Calculated properties

tungsten titanium nitride WTiN in Pmn2$_1$, no. 31, constrained to the ZrTiN lattice
functional: BLYP
mean density of states in a window of roughly ±0.2 eV centred on E$_F$: 0.744 states/eV per atom

alpha-tin, -0.8% [110] uniaxial strain
functional: WC
mean density of states in a window of roughly ±0.2 eV centred on E$_F$: 0.079 states/eV per atom

NH$_2$Cl in P2$_1$, no. 4
functional: r2SCAN+D4
magnetization M: 0.0 Bohr magnetons per atom

platinum tin sulfide PtSnS in Pca2$_1$, no. 29, temperature: 300
functional: Boltzmann equation in PET-MAD, on a structure that the potential relaxed and DFT didn't
relative coherence contribution to the lattice thermal conductivity at 300 K (BTE, machine-learned potential): 0.0 %
four-phonon scattering rate normalized to the total rate for heat-carrying phonons at 300 K (BTE with MLP force constants): 5 %
phonon mean free path at 50% cumulative lattice thermal conductivity at 300 K (BTE, machine-learning potential): 120.7 nm